Simulation summary

## Cs3Ce2ScS6 [C2/m]
r²SCAN+rVV10 results
E_above_hull: 22 meV per atom
cohesive energy E_c: 4.88 eV per atom
density: 4.30 g/cm^3

## Bi25MnO40 [C2]
r²SCAN+U results
E_above_hull: 13 meV per atom
density: 9.02 g/cm^3
spin-orbit-corrected formation energy per atom: -1.216 eV per atom